DFT (LDA) gives YScInN3 (space group I4mm, No. 107) a unit cell volume (12 atoms) of 149.7 Å³. DFT (LDA) gives face-centered cubic Al a unit cell volume of 63.16 Å³ and a number of atoms in the cell of 4.